First-principles data

copper alloyed with 0.15% yttrium (Σ5(100) twist GBs, grain size d = 60 nm) | PBE activation and segregation energies in a Korhonen-type stress, solute and void model | log₁₀(τ/h): 2.07